Simulation summary

1. orthorhombic Ti3TaCo4Ga4 (space group Pmm2): MACE-MPA-0 (machine-learned potential) volume of the unit cell 166.5 Å³, number of atoms in the cell 12
2. monoclinic HfTi3VN5 (space group Cm): GFN1-xTB (tight binding) unit cell volume 176.6 Å³, number of formula units Z 2
3. orthorhombic Ta2MoCo5 (space group Pmmm): MS-B86bl unit cell volume (Z = 1) 99.55 Å³
4. NpTc2Si2 (space group I4/mmm): r2SCAN volume of the unit cell 172.3 Å³, number of formula units Z 2